crystal  space group  functional  anisotropic Eliashberg Tc with the r2SCAN functional (incl. SOC correction, if any) [K]
SrLa5In6  Immm  anisotropic Eliashberg theory in r2SCAN  0.3
magnesium nickel silicide (Mg3NiSi3)  C2/m  anisotropic Eliashberg theory in r2SCAN  0.5